Calculated properties

Calculations on a (1 1 0) slab of zincblende tin monocarbide (H-terminated 8.9 Å slab) with HSE06@PBE yield a computed band gap of 2.5 eV.